formula  space group  theory  result
cubic RuGe  F-43m  PET-OMat-S (machine-learned potential)  unit-cell volume 166.0 Å³; number of atoms in the cell 8; volume per atom 20.75 Å³
monoclinic BiPt8  C2/m  GGA-PBEsol  cell volume V 287.8 Å³; number of atoms in the cell 18
ZrWC2  P63/mmc  r2SCAN meta-GGA  volume of the unit cell 91.20 Å³; number of atoms in the cell 8; volume per atom 11.40 Å³
rhombohedral antimony  R-3m  r2SCAN meta-GGA  volume of the unit cell (hexagonal axes) 188.9 Å³; number of atoms in the cell 6
monoclinic calcium tungstate (CaWO4)  P2/c  GGA-PBEsol  unit cell volume 152.2 Å³; number of atoms in the cell 12; volume per atom 12.68 Å³
Zr2PbH  I4/mcm  GGA-PBEsol  unit cell volume 282.9 Å³; number of formula units Z 4
orthorhombic AlGa2P2Sb  Fmmm  SevenNet-l3i5 (machine-learned potential)  cell volume V 457.1 Å³; number of atoms in the cell 24
trigonal carbon diselenide (CSe2)  P-3m1  r2SCAN+rVV10  unit cell volume 50.28 Å³; number of formula units Z 1
rhombohedral Pu3ScNa4Se8  R-3m  r2SCAN+rVV10  unit-cell volume (hexagonal axes) 1222 Å³; number of formula units Z 3
cubic GaCd3C  Pm-3m  GGA-PBEsol  unit cell volume 95.97 Å³; number of atoms in the cell 5; volume per atom 19.19 Å³
tetragonal WTaNaKO6  P4bm  r2SCAN meta-GGA  cell volume 243.4 Å³; number of atoms in the cell 20
tetragonal ReBa3O6  I4/m  GGA-PBEsol  conventional cell volume 326.8 Å³; number of atoms in the cell 20; volume per atom 16.34 Å³
orthorhombic TiHfSr2O6  Pmm2  SevenNet-l3i5 (machine-learned potential)  unit cell volume (10 atoms) 134.1 Å³; volume per atom 13.41 Å³
cubic BiRhSe  P2_13  HSE06 hybrid DFT  unit cell volume (Z = 4) 249.1 Å³
orthorhombic NiFeNb  Pma2  r2SCAN meta-GGA  volume of the unit cell (Z = 4) 159.4 Å³; volume per atom 13.28 Å³
Y2PBr3  P4/mmm  MACE-MPA-0 (machine-learned potential)  unit cell volume (Z = 1) 182.8 Å³
tetragonal lanthanum tantalate (LaTaO4)  P-4m2  GGA-PBE  cell volume V (6 atoms) 76.79 Å³
monoclinic La4C2I5  C2/m  r2SCAN+rVV10  conventional cell volume 715.0 Å³; number of atoms in the cell 22
tetragonal Mg3SrS4  P4/mmm  GGA-PBEsol  unit cell volume (8 atoms) 161.1 Å³
orthorhombic Tl5AlGa3Hf3  F222  BEEF-vdW  unit cell volume 1043 Å³; number of formula units Z 4
TiCuNiAl  P4mm  GGA-PBEsol  cell volume (Z = 1) 51.65 Å³; volume per atom 12.91 Å³
cubic RhLi  Pm-3m  r2SCAN meta-GGA  unit cell volume (2 atoms) 24.10 Å³; volume per atom 12.05 Å³
trigonal ZnCa2S3  P-3m1  BLYP  cell volume V 132.1 Å³; number of formula units Z 1; volume per atom 22.02 Å³
LaAg2In  Fm-3m  r2SCAN meta-GGA  unit-cell volume (Z = 4) 373.4 Å³
monoclinic NbTaN2  C2/m  GGA-PBE  unit cell volume 173.4 Å³; number of formula units Z 4
PdNb2Se5  C2/m  r2SCAN+rVV10  unit cell volume (Z = 4) 677.8 Å³; volume per atom 21.18 Å³
MgZn3Te4  P3m1  GGA-PBEsol  volume of the unit cell 233.6 Å³; number of atoms in the cell 8
monoclinic AlLuK2O4  P2/m  GGA-PBEsol  volume of the conventional unit cell 105.2 Å³; number of formula units Z 1
orthorhombic Hf2LiN3  Cmcm  GGA-PBE  unit-cell volume 323.5 Å³; number of formula units Z 4; volume per atom 13.48 Å³
tetragonal tin ditelluride (SnTe2)  I-42d  r2SCAN+rVV10  volume of the conventional unit cell (Z = 4) 450.7 Å³
orthorhombic hafnium nitride bromide (HfNBr)  Pmmn  r2SCAN+rVV10  unit cell volume 126.0 Å³; number of formula units Z 2
triclinic Li6Br2I3Cl  P1  r2SCAN meta-GGA  unit cell volume (Z = 1) 335.1 Å³